Ag2AlF5 (Cmcm) by r2SCAN → computed energy gap 1.9 eV
MgCsSbCl6 (P312, trigonal) by r2SCAN+rVV10 → electron DOS mass mde 2.1 m₀, effective conduction band density of states (300 K) 7.7e+19 cm⁻³, energy separation between the two lowest conduction bands 0.15 eV, valence-band hole effective mass 28 m₀, density-of-states mass md* for holes 25 m₀, effective density of states for holes at T = 300 K 3.1e+21 cm⁻³